Simulation summary

[DFT (r2SCAN)] cubic AlNaRb2H6 [Fm-3m, no. 225]: formation energy relative to the convex hull = 0.0 meV atom⁻¹, energy of cohesion = 2.35 eV/atom, calculated density = 2.66 g/cm3
[DFT (r2SCAN)] PuRh3B2 [P6/mmm]: volume per atom = 13.2 Å³/atom
[DFT (r2SCAN)] orthorhombic InCa2LiGe2(101) surface [Pnma, no. 62], top layer Li, then LiGe, from the bulk band edges: surface electron affinity χ = 2.62 eV
[DFT (r2SCAN)] tetragonal Sn2AgRhLa [P4/nmm, no. 129]: colour parameter L* = 73, a* (CIELAB colour) = -1, colour coordinate b* = 6, chroma in the CIE L*a*b* colour space = 6
[r²SCAN+rVV10] amorphous SiCaOxNy (Si:Ca = 79:21, O:N = 68:32) (remark: a learned potential made the glass; this method failed its lab check; its conductivities tend to be low): κAF(100 K) = 0.432 W m⁻¹ K⁻¹, κAF(150 K) = 0.627 W m⁻¹ K⁻¹, κAF(200 K) = 0.766 W m⁻¹ K⁻¹, κAF(250 K) = 0.867 W m⁻¹ K⁻¹, κAF(400 K) = 1.04 W m⁻¹ K⁻¹, κAF(500 K) = 1.11 W m⁻¹ K⁻¹
[r²SCAN+rVV10] tetragonal AmIF [P4/nmm, no. 129]: K0 = 26 GPa
[DFT-PBEsol] tetragonal PbMnLa [P4/nmm, no. 129] (remark: not the ground state): lowest optical phonon frequency at Γ (imaginary shown as negative) = 32.03 cm-1
[DFT (r2SCAN)] tetragonal Au2CaGe2 [I4/mmm, no. 139]: interband ε2 at 0.5 eV = 22, interband ε2 at 0.75 eV = 19, interband ε2 at 1 eV = 15, interband ε2 at 1.25 eV = 9.1, interband ε2 at 1.5 eV = 7.8, interband ε2 at 2 eV = 9.3
[r²SCAN with HSE06 band edges] chalcopyrite silver thiogallate, Ga_Ag center, in the growth that favours it most (remark: further charges may be stable): formation energy with the Fermi level at midgap = 1.00 eV
[r²SCAN+rVV10] Li2PbCdBr6 [R3]: electron density-of-states effective mass = 1.6 m0, effective DOS Nc (T = 300 K) = 5.1e+19 cm⁻³, energy offset of the second conduction band from the first = 0.84 eV, hole effective mass = 2.1 m0, valence band DOS mass = 7.0 m0, NV (300 K) = 4.7e+20 cm⁻³
[DFT (r2SCAN)] tetragonal Pd6MnTa [P4/mmm, no. 123]: magnetization = 0.45 T, DOS spin polarization at EF = 18 %
[HSE06+SOC] cubic MoCu2O4 [Fd-3m, no. 227], electrons as charge carriers: Seebeck coefficient (1e+18 cm⁻³ doping, 600 K) = -807 μV K⁻¹, Seebeck coefficient (1e+19 cm⁻³ doping, 600 K) = -609 μV K⁻¹, Seebeck coefficient (1e+20 cm⁻³ doping, 600 K) = -412 μV K⁻¹, Seebeck coefficient (1e+21 cm⁻³ doping, 600 K) = -228 μV K⁻¹
[r²SCAN+SOC] Mo3Co3C [Fd-3m]: orbital moment of Mo for a-axis magnetisation = -0.007 Bohr magnetons
[SCAN+rVV10] tetragonal InAgI4 [I-4, no. 82]: CBM effective mass = 0.41 m0
[r²SCAN+rVV10] hexagonal Ru (10-10)/cubic BaO (100) (remark: this method failed a lab check: work of separation): work of separation = 1.22 J m-2
[hybrid DFT (HSE06)] Fe4CoRh [F-43m]: elastic modulus C44 = 56.54 GPa, maximum local spin moment = 3.091 Bohr magnetons, isotropic Poisson ratio (VRH) = 0.311, longitudinal wave velocity of the polycrystalline aggregate = 5.471 km s⁻¹, S-wave velocity of the polycrystalline material = 2.868 km s⁻¹, Debye temperature from elastic constants = 406.4 K
[DFT (r2SCAN)] tetragonal Pt3NiLa2Ge4 [P-4m2, no. 115]: partial DOS of La 5d states at EF per eV and La atom = 0.74, partial DOS of La 4f states at EF per eV and La atom = 0.099, partial DOS of Ni 3d states at EF per eV and Ni atom = 0.95, partial DOS of Pt 5d states at EF per eV and Pt atom = 0.32, partial DOS of Ge 4s states at EF per eV and Ge atom = 0.064, partial DOS of Ge 4p states at EF per eV and Ge atom = 0.40
[r²SCAN with HSE06 band edges] 4H-silicon carbide, F_i center: (-/+) CTL above the VBM = 1.00 eV, (-/+) CTL below the CBM = 2.15 eV
[DFT (r2SCAN)] orthorhombic NiRaH4 [Cmcm, no. 63]: calculated bandgap energy = 0.00 eV
[HSE06+SOC] orthorhombic LiCs2PO4 [Cmc21, no. 36], p-type carriers (remark: The holes are so heavy that they may hop rather than move in bands, which the calculation assumes): Seebeck coefficient (1e+18 cm⁻³ doping, 600 K) = 814 μV K⁻¹, Seebeck coefficient (1e+19 cm⁻³ doping, 600 K) = 616 μV K⁻¹, Seebeck coefficient (1e+20 cm⁻³ doping, 600 K) = 418 μV K⁻¹, Seebeck coefficient (1e+21 cm⁻³ doping, 600 K) = 220 μV K⁻¹
[DFT (r2SCAN)] cubic Al41V4 [F-43m, no. 216] (remark: metallic, and in good metals electrons carry most of the heat): Pugh's ratio B/G = 1.90, longitudinal speed of sound = 7.45 km s⁻¹, transverse elastic wave velocity vt = 4.14 km s⁻¹, mean sound speed = 4.62 km s⁻¹, Debye temp. = 541 K, κL,min = 1.4 W m⁻¹ K⁻¹
[r²SCAN+U] hexagonal KCo(HCO2)3 (potassium cobalt formate) [P6322, no. 182]: electric field gradient Vzz at K = 1.86 ×10²¹ V/m², K quadrupolar asymmetry parameter ηQ = 0.00, K quadrupolar coupling magnitude = 2.71 MHz, highest pure quadrupole resonance frequency of potassium = 1.36 MHz, electric field gradient Vzz at Co = 9.89 ×10²¹ V/m², Co quadrupolar asymmetry parameter ηQ = 0.00
[r²SCAN+rVV10] amorphous SiZrOxNy (Si:Zr = 78:22, O:N = 24:76) (remark: a learned potential made the glass): Cahill-Watson-Pohl minimum thermal conductivity at room temperature = 1.4 W m⁻¹ K⁻¹, Cahill–Pohl κ_min in the high-temperature limit = 1.9 W m⁻¹ K⁻¹, vL = 8.19 km s⁻¹, transverse sound velocity = 4.60 km s⁻¹
[DFT (LDA)] B2 NiMn [Pm-3m], Pb substituting for Mn, 1 in 16: N(E) within ~0.4 eV of EF = 0.910 states/eV per atom, spin polarisation of the electronic states near the Fermi level = -35.43 %, net spin magnetisation per cell = 63.37 Bohr magnetons, maximum local spin moment = 3.404 Bohr magnetons
[r²SCAN+rVV10] P4/nmm BaHCl(001) on P63/mmc MoSe2(0001): work of separation = 0.237 J m-2, d_min (film–substrate) = 3.31 angstrom, interface dipole (ID) = 0.134 eV
[DFT (r2SCAN)] monoclinic Al3Pd2La2 [C2/m, no. 12]: partial DOS of La 5d states at EF per eV and La atom = 1.03, partial DOS of La 4f states at EF per eV and La atom = 0.10, partial DOS of Pd 4d states at EF per eV and Pd atom = 0.17, partial DOS of Al 3p states at EF per eV and Al atom = 0.44
[r²SCAN+rVV10] monoclinic C16H4F8S4 [P21/c, no. 14]: 2p-projected electron count per C site in the occupied bands = 2.3, occupied C 2p band centre relative to the VBM = -6.98 eV, 1s-projected electron count per H site in the occupied bands = 0.6, occupied H 1s band centre relative to the VBM = -8.26 eV, 3p-projected electron count per S site in the occupied bands = 3.8, occupied S 3p band centre relative to the VBM = -5.00 eV
[DFT (r2SCAN)] Mg5Ag4In [P4/mmm]: G = 23.5 GPa, elastic modulus = 62.7 GPa, Poisson's ratio = 0.33, calculated density = 5.85 g/cm3, inverse volume compressibility = 63.1 GPa, A^U = 3.7
[hybrid DFT (HSE06)] orthorhombic Ga2InCa5 [Fmmm, no. 69]: N(E) within ~0.4 eV of EF = 0.539 states/eV per atom
[r²SCAN with HSE06 band edges] tetragonal yttrium phosphate, Ca_Y center, in the growth that favours it most (remark: further charges may be stable): formation energy with the Fermi level at midgap = -1.00 eV
[DFT (r2SCAN)] orthorhombic SnGa6In [Amm2, no. 38]: volume per atom = 20.6 Å³/atom
[EAM (force field)] Ta2Co [I4/mcm], -1% biaxial strain in the (110) plane: E_strain = 2.538 meV atom⁻¹, half-trace of the in-plane stress tensor (compression negative) = -2.617 GPa